| formula | functional | result |
|---|---|---|
| Ta Σ5(210) with B and C | PBE | γ_GB -0.920 J/m²; mean solute segregation energy -1.85 eV per solute; solute embrittlement potency (EP) -1.28 eV per solute |
| Σ5(310) grain boundary in iridium with segregated yttrium | PBE | γ_GB -0.367 J/m²; mean solute segregation energy -2.84 eV per solute; E_seg of the least bound solute -2.84 eV; grain-boundary expansion e_GB 1.18 Å |
| 6 nm thick TiN with Σ5(210) grain boundaries decorated with both Zr and F | PBE with saddles | γ_GB 0.064 J/m² |